Calculated properties

We ran MVS on MnNb2O6 in C2/m and found that its net spin moment is 0.56 μB/atom.
When SrCa2MoN4 in Pbca is calculated with r²SCAN, the effective mass of electrons is 1.70 m₀.
When AgAuZn in P-6m2 is calculated with r²SCAN, the mean Bader atomic volume of silver is 16.6 Å3, the mean Bader atomic volume of gold is 19.8 Å3 and the mean Bader atomic volume of zinc is 13.1 Å3.
We ran r2SCAN+U and HSE06 on LiVSi2O6 in C2/c and found that its centre of the most intense infrared absorption band is 885 cm-1, its integrated IR intensity (strongest peak) is 1535 km/mol, its total infrared intensity is 8783 km/mol and its highest LO frequency of the IR-active modes is 1185 cm-1.
We ran HSE on TlSrAsS4 in P21/m and found that its calculated VBM–CBM gap is 2.54 eV.
When a film of fcc Au (111) on orthorhombic MoP2 (021) is calculated with r2SCAN+rVV10, the work of separation (WoS) is 2.10 J m⁻², the shortest nearest-neighbour distance across the interface is 2.31 Å and the contact potential difference Φ(Au) − Φ(MoP2) is 0.497 eV.
When Sn4Sb3 in R-3m is calculated with r²SCAN, the intrinsic resistivity at 300 K is 17.6 micro-ohm cm.
We ran GGA-PBEsol on BaBi2Al2O7 in R32 (-2% [0001] uniaxial strain) and found that its atomic volume is 17.3 A^3/atom.
When Be4TeSe3 in Amm2 is calculated with GGA-PBEsol, the average high-frequency dielectric constant is 6.269 and the directionally averaged long-wavelength refractive index is 2.504.
We ran HSE on HfLu2Au in P4/mmm and found that its calculated VBM–CBM gap is 0.00 eV.
We ran r2SCAN+rVV10 on a film of cubic PbS (110) on cubic Ge (100), lattice match 4 and found that its shortest nearest-neighbour distance across the interface is 2.44 Å and its interface dipole (ID) is -0.402 eV.
We ran GGA-PBEsol on CaMg4Ge3 in P4/mmm and found that its atomic volume is 21.7 A^3/atom.